When AlYSi (Cmcm) is calculated with r²SCAN with spin–orbit coupling (remark: The undoped crystal's own electrons and holes change the coefficient by 10 μV/K or more up to 10²¹ per cm³ at 300 K, up to 10²¹ at 600 K and up to 10²¹ at 900 K, and the second set's often at heavier doping and lower temperature too. Those values hang on the overlap, and on giving electrons and holes the same relaxation time. r2SCAN can close a real gap), the undoped Seebeck coefficient (a, 300 K) is 8 μV/K, the undoped Seebeck coefficient (a, 600 K) is 14 μV/K, the undoped Seebeck coefficient (a, 900 K) is 18 μV/K, the undoped Seebeck coefficient (b, 300 K) is 3 μV/K, the undoped Seebeck coefficient (b, 600 K) is 5 μV/K and the undoped Seebeck coefficient (b, 900 K) is 7 μV/K.

We ran DFT-HSE06 on Y 3d5/2 core electrons in Al5Y3O12 garnet and found that its binding energy from the valence band top is 153.08 eV.

When AuNb4Ta5 (P4/mmm) is calculated with DFT-r2SCAN, the permittivity at 633 nm (ε1) is -5.9 and the permittivity at 633 nm (ε2) is 14.

When Ge7S2SeTe4 (R3m) (+1.6% (0001) biaxial strain) is calculated with DFT-r2SCAN (remark: doubtful: the result may have an error that comes from the set-up or the analysis), the mean electron effective mass is 0.27 electron masses.

When Hf5ZnIn4 (P4/mmm) is calculated with DFT-r2SCAN, the states at Fermi level with spin-orbit coupling is 0.58 per eV per atom.

We ran DFT-r2SCAN on ordered TiMnRhGa0.5Al0.5 (P-4m2) and found that its energy above hull is 54 meV/atom, its cohesive energy is 4.77 eV/atom and its density is 7.37 g/cm³.

When Ba2Sr5Zn (Pbam) is calculated with DFT-r2SCAN, the states at the Fermi level is 0.73 per eV per atom.

When Lu2CAt2 (P-3m1) is calculated with r²SCAN+rVV10 (remark: may be too low, without LO-TO splitting), the highest phonon frequency is 501 cm-1.

When FeSrTl2Cl6 (P2_1/c) is calculated with r²SCAN+U+rVV10, the volume is 27.5 Å³ per atom.

When the (0001) surface of MgC2S2O6F6 (R-3) is calculated with DD-RSH-CAM, as a correction to r²SCAN+rVV10, the surface ionisation energy by DD-RSH-CAM is 11.75 eV and the surface electron affinity by DD-RSH-CAM is -0.98 eV.

When half-Heusler LiCaP (F-43m) is calculated with DFT-r2SCAN, the density is 1.90 g/cm³, the energy above competing phases is 90 meV/atom and the cohesive energy is 3.46 eV/atom.

When melt-quenched amorphous SiTeSe (atomic ratio Si:Te:Se = 11:8:81) is calculated with r²SCAN+rVV10 (remark: a learned potential made the glass), the density is 4.084 g/cm³, the Young's modulus is 12.218 GPa, the mean coordination is 2.227, the mean bond length is 2.367 Å and the formation energy is -0.066 eV/atom.

When TaCuS2 (P6_3mc) is calculated with DFT-r2SCAN, the nearest neighbours (Cu–S) is 2.19 Å and the nearest neighbours (Ta–S) is 2.48 Å.

When InRh4Ca2As3 (P-4m2) is calculated with DFT-r2SCAN, the band centre from the Fermi level (filled shells, As 4s) is -12.03 eV, the electrons per atom (filled shells, As 4p) is 3.7 and the band centre from the Fermi level (filled shells, As 4p) is -4.35 eV.

We ran DFT-r2SCAN on ordered Hf0.5Ti0.5O2 (I-4m2) and found that its powder d is 8.12 pm/V, its largest d with pump and harmonic polarised alike is 11.1 pm/V and its Miller ratio is 0.133 pm/V.

We ran r²SCAN with HSE06 band edges on N_O in Bi2O3 (P2_1/c) (crystallographic site 4e, x/a = 0.22, y/b = 0.05, z/c = 0.34) (remark: further charges may be stable) and found that its emission width at 300 K (electron capture at charge 0) is 0.47 eV.

When ZnPdPtSc (I-4m2) is calculated with PET-OMAD-S (machine-learned potential), the volume is 15.3 Å³ per atom.

When α-Gd2S3 is calculated with r²SCAN shifted to the HSE06 gap, the refractive index at 589 nm (along a) is 2.92, the refractive index at 589 nm (along b) is 2.93 and the refractive index at 589 nm (along c) is 2.96.

When K2Mg(SO4)2·2H2O (P-1) is calculated with r²SCAN shifted to the HSE06 gap, the refractive index at long wavelengths is 1.54, the electronic permittivity is 2.37, the refractive index at 589 nm is 1.55, the birefringence at long wavelengths is 0.035, the birefringence at 589 nm is 0.036 and the Abbe number is 89.

When the bcc Mo(110)/cubic SrO(100) interface, lattice match 2 is calculated with r²SCAN+rVV10 with HSE06 band edges (remark: this method failed a lab check: a barrier's change between two metals on one substrate), the electron barrier is 1.40 eV and the hole barrier is 3.37 eV.

When VFeTe4 (C2/m) is calculated with r²SCAN+rVV10, the sizes of spin moments (with spin-orbit coupling, Fe) is 2.52 μB and the sizes of spin moments (with spin-orbit coupling, V) is 1.74 μB.

When the (013) face of CoNd2BaO5 (Immm) (terminated by O over O and Nd, from the bulk band edges) is calculated with DFT-HSE06 (remark: 4f levels left out), the surface electron affinity is 1.43 eV.

When cubic AlP(100) deposited on rhombohedral RbLaO2(10-14), lattice match 2 is calculated with r²SCAN+rVV10 with HSE06 band edges, the valence offset (film less substrate) is 2.39 eV and the conduction offset (film less substrate) is -0.0880 eV.

When C11H14N4O9Zn (P-1) is calculated with r²SCAN+rVV10, the nearest neighbours (Zn–O) is 1.95 Å.

When SrLiPO4 (P6_1) is calculated with DFT-r2SCAN, the largest Pockels coefficient is 1.10 pm/V, the largest n3r is 4.69 pm/V and the largest n3r over the permittivity along the field is 0.63 pm/V.

We ran DFT-r2SCAN on ordered LaAu2Ge0.5Si1.5 (P-4m2) and found that its permittivity at 633 nm (ε1) is 5.7 and its permittivity at 633 nm (ε2) is 20.

We ran DFT-r2SCAN on Hg3ZnS2Se2 (Pmm2) and found that its lattice constant a is 4.141 Å, its lattice constant b is 8.399 Å and its lattice constant c is 5.956 Å.

When LaFe4Cm3O12 (Pm) is calculated with r²SCAN+U, the net moment is 7 μB per formula unit and the magnetisation is 0.34 T.

We ran DFT-r2SCAN on ordered Hf2CuAs0.5P0.5 (Pm) and found that its mean Bader charge (Hf) is 1.45 e, its mean Bader charge (Cu) is -1.25 e, its mean Bader charge (As) is -1.57 e and its mean Bader charge (P) is -1.71 e.

When MnTl3O6 (R-3) is calculated with DFT-r2SCAN, the net spin moment (with spin-orbit coupling) is 0.80 μB per formula unit.

We ran DFT-r2SCAN on GaPtRh (Pnma) and found that its formation energy is -0.55 eV per atom.

When TaHfC2 (R-3m) (-2% (10-10) biaxial strain) is calculated with rev-vdW-DF2, the volume is 11.2 Å³ per atom.